{"compound": "antiperovskite Rb3AuO", "space_group": "Pm-3m", "method": "r²SCAN+rVV10", "unit cell volume [Å³]": 161.8, "number of formula units Z": 1, "volume per atom [Å³]": 32.37}